Calculated properties

Sc4GeS3 (P4/mmm), spin-orbit: if heavy by isotropic Eliashberg theory in r²SCAN → Tc (iso. Eliashberg, r2SCAN, incl. any SOC correction) 2.0 K